{"formula": "MgAl₂SiN₄", "sg": "I4̄, #82", "xc": "r²SCAN", "V/N [Å³/atom]": 10.5}